{"compound": "Ba2LaInS5", "space_group": "Cmc2_1, orthorhombic", "method": "r2SCAN+rVV10", "average Bader charge of Ba [e]": 1.49, "average Bader charge of La [e]": 1.89, "average Bader charge of In [e]": 1.30, "average Bader charge of S [e]": -1.23}
{"compound": "AgCrO3F", "space_group": "C2/m, monoclinic", "method": "r2SCAN meta-GGA", "average Bader charge of Ag [e]": 0.88, "average Bader charge of Cr [e]": 2.21, "average Bader charge of O [e]": -0.82, "average Bader charge of F [e]": -0.63}
{"compound": "La2RhGe3", "space_group": "Pmm2", "method": "r2SCAN meta-GGA", "average Bader charge of La [e]": 1.55, "average Bader charge of Rh [e]": -1.06, "average Bader charge of Ge [e]": -0.68}
{"compound": "NiZrTe2", "space_group": "Cmce, orthorhombic", "method": "r2SCAN+rVV10", "average Bader charge of Ni [e]": -0.32, "average Bader charge of Zr [e]": 1.58, "average Bader charge of Te [e]": -0.63}
{"compound": "Ca2Cu2Al", "space_group": "C2/c", "method": "r2SCAN meta-GGA", "average Bader charge of Ca [e]": 1.32, "average Bader charge of Cu [e]": -1.33, "average Bader charge of Al [e]": 0.02}
{"compound": "Ba4ZrO6", "space_group": "R-3c, rhombohedral", "method": "r2SCAN meta-GGA", "average Bader charge of Ba [e]": 1.52, "average Bader charge of Zr [e]": 2.54, "average Bader charge of O [e]": -1.43}
{"compound": "Pt3Zn2Ga", "space_group": "Cmmm, orthorhombic", "method": "r2SCAN meta-GGA", "average Bader charge of Pt [e]": -0.73, "average Bader charge of Zn [e]": 0.66, "average Bader charge of Ga [e]": 0.87}
{"compound": "CuPdAsO6", "space_group": "P-31c, trigonal", "method": "r2SCAN meta-GGA", "average Bader charge of Cu [e]": 1.47, "average Bader charge of Pd [e]": 1.58, "average Bader charge of As [e]": 2.84, "average Bader charge of O [e]": -0.98}
{"compound": "K2La2IrO7", "space_group": "R-3c, rhombohedral", "method": "r2SCAN meta-GGA", "average Bader charge of K [e]": 0.85, "average Bader charge of La [e]": 2.14, "average Bader charge of Ir [e]": 2.22, "average Bader charge of O [e]": -1.17}
{"compound": "ordered Sr0.5Ca0.5S", "space_group": "P4/mmm, tetragonal", "method": "r2SCAN+rVV10", "average Bader charge of Sr [e]": 1.50, "average Bader charge of Ca [e]": 1.54, "average Bader charge of S [e]": -1.52}
{"compound": "SrGdAgSe2S", "space_group": "Cmcm", "method": "r2SCAN+rVV10", "average Bader charge of Ag [e]": 0.15, "average Bader charge of Sr [e]": 1.55, "average Bader charge of Gd [e]": 1.86, "average Bader charge of Se [e]": -1.18, "average Bader charge of S [e]": -1.20}
{"compound": "MgCo6Zn6", "space_group": "Immm, orthorhombic", "method": "r2SCAN meta-GGA", "average Bader charge of Mg [e]": 1.63, "average Bader charge of Co [e]": -0.26, "average Bader charge of Zn [e]": -0.01}